Computed values

Calculations on GaPHCl [#164] with HSE06+D3 yield a theoretical energy gap of 2.8 eV.

With r2SCAN, we obtain for Y2RhGa8 [#123] a ρλ figure of merit along the worst transport axis of 26.1 ×10⁻¹⁶ Ω m².

With PBEsol, we obtain for HfTa2 [P-6m2] a bulk resistivity × MFP, basal plane of 7.305 10⁻¹⁶ Ω m² and a c-axis resistivity–mean free path product of 11.46 10⁻¹⁶ Ω m².

With r2SCAN, we obtain for Pd3S8 [#148] a Fermi-level density of states of 0.39 per eV per atom.